Simulation summary

1. F6 In1 P1 (space group R-3, rhombohedral): SevenNet-l3i5 (machine-learned potential) (remark: doubtful) cell volume V (hexagonal axes) 375.7 Å³, number of formula units Z 3, volume per atom 15.65 Å³